Computed values

DFT (r2SCAN) run on cesium tetrafluoroargentate(III) in I-4m2, No. 119 finished: volume = 27.4 A^3/atom
DFT (r2SCAN) run on Sc2TaSn2B4 in P-6m2, No. 187 finished: volume = 14.0 A^3/atom